Calculated properties

C₁₄H₁₄N₂O₃ (#2) by r2SCAN+rVV10 => effective mass of holes at an angle of 24° to [11̄1] 1.4 m0, effective mass of holes at an angle of 24° to [11̄1̄] 3.8 m0
C₈H₁₆N₂O₂ (#14) by r2SCAN+rVV10 => hole eff. mass (a direction) 2.4 m0
RbAuF₆ (#148) by r2SCAN => mh* (ab plane) 5.1 m0, effective hole mass along the crystallographic c axis 9.8 m0
Na3Mn2USe6 (C2/m) by r2SCAN => mh* (∥ b) 0.59 m0, hole mass 4° off the a-axis 0.72 m0, mh at 4° to the (001) plane normal 5.7 m0
Ba₂PdO₃ (#71) by r2SCAN => mh* (∥ b) 1.1 m0, hole eff. mass (a direction) 1.8 m0
BaRh₄Se₈ (#12) by r2SCAN => effective hole mass along a direction tilted 4° from the c axis 0.31 m0, mh* (∥ b) 2.6 m0, effective hole mass along a direction tilted 4° from the normal to the b–c plane 3.3 m0
Ca₂B₂O₅ (#14) by r2SCAN => mh* (∥ b) 1.4 m0, effective mass of holes at an angle of 9° to [101̄] 12 m0
LiInAl₂Cl₈ (#164) by r2SCAN+rVV10 => mh* (ab plane) 4.7 m0, effective hole mass along the crystallographic c axis 1.8 m0
Ba₂SrF₆ (#71) by r2SCAN => mh* (∥ b) 5.5 m0, hole eff. mass (a direction) 6.8 m0, effective hole mass along the crystallographic c axis 35 m0
BaAg(SeO₃)₂ (#15) by r2SCAN => mh* (∥ b) 2.4 m0, effective hole mass along a direction tilted 19° from the c axis 2.5 m0, effective hole mass along a direction tilted 19° from the normal to the b–c plane 4.7 m0
NaLuP₂S₆ (#2) by r2SCAN => mh at 39° to the (001) plane normal 1.3 m0, hole mass 42° off the a-axis 1.9 m0, effective hole mass at 23 degrees from the direction perpendicular to the a–c plane 6.9 m0
NaTlMnBr6 (P312) by r2SCAN+U+rVV10 => mh* (ab plane) 1.5 m0, effective hole mass along the crystallographic c axis 1.1 m0
C₁₆H₁₀O₅ (#7) by r2SCAN+rVV10 => hole eff. mass (a direction) 1.2 m0, mh* (∥ b) 3.9 m0
HgSiF₆ (#148) by r2SCAN => mh* (ab plane) 3.4 m0, effective hole mass along the crystallographic c axis 3.6 m0
Ba₂VS₃F₂ (#62) by r2SCAN => hole eff. mass (a direction) 16 m0, effective hole mass along the crystallographic c axis 33 m0
CuFeBr₂Cl₂ (#5) by r2SCAN+U+rVV10 => mh at 22° to the (001) plane normal 4.8 m0, mh* (∥ b) 20 m0, effective mass of holes at an angle of 4° to [101̄] 20 m0
FrCuCl₆ (#2) by r2SCAN+rVV10 => mh* (11° from b) 2.5 m0, effective mass of holes at an angle of 16° to [101̄] 3.9 m0, effective hole mass along a direction tilted 26° from the normal to the b–c plane 26 m0
Na2UGeSe4 (P2/m) by r2SCAN+rVV10 => mh* (∥ b) 0.52 m0
NaSbP₂S₆ (#4) by r2SCAN => effective mass of holes at an angle of 3° to [101̄] 1.4 m0, effective mass of holes at an angle of 24° to [101] 2.8 m0, mh* (∥ b) 3.4 m0
Cs₃CeU₂S₆ (#12) by r2SCAN+rVV10 => mh* (∥ b) 1.6 m0
NaBa2AlP3 (C2/m) by r2SCAN+rVV10 => mh* (∥ b) 0.33 m0, hole eff. mass (a direction) 0.39 m0
VS₂Br₂ (#2) by r2SCAN+rVV10 => effective mass of holes at an angle of 7° to [101̄] 2.7 m0, effective mass of holes at an angle of 9° to [11̄1] 5.3 m0, effective mass of holes at an angle of 29° to [111] 6.9 m0
Sr₄N₂ICl (#166) by r2SCAN+rVV10 => mh* (ab plane) 9.6 m0
LaBiOTe₂ (#129) by r2SCAN+rVV10 => mh* (ab plane) 0.71 m0, effective hole mass along the crystallographic c axis 8.0 m0
TlOF (#62) by r2SCAN => mh* (∥ b) 1.2 m0, hole eff. mass (a direction) 2.1 m0, effective hole mass along the crystallographic c axis 11 m0
TlMn(SO4)2 (P-1) by r2SCAN+U => effective mass of holes at an angle of 8° to [11̄0] 3.4 m0, effective mass of holes at an angle of 7° to [110] 7.7 m0, mh at 6° to the (001) plane normal 15 m0
CsCdVBr₆ (#5) by r2SCAN+U+rVV10 => mh* (∥ b) 11 m0, hole mass 7° off the a-axis 30 m0
TlPm(SeO₄)₂ (#12) by r2SCAN => effective mass of holes at an angle of 19° to [101̄] 1.6 m0, mh* (∥ b) 3.2 m0, effective mass of holes at an angle of 16° to [101] 6.0 m0
NaLi₂YCl₆ (#146) by r2SCAN => mh* (ab plane) 9.7 m0, effective hole mass along the crystallographic c axis 4.3 m0
CsMgPO₄ (#14) by r2SCAN => mh* (∥ b) 3.6 m0, hole mass 10° off the a-axis 14 m0, mh at 10° to the (001) plane normal 38 m0
RbK₂ZrF₇ (#8) by r2SCAN => mh* (∥ b) 20 m0, hole mass 2° off the a-axis 27 m0
Ca₂Bi (#139) by r2SCAN+rVV10 => mh* (ab plane) 1.3 m0, effective hole mass along the crystallographic c axis 1.9 m0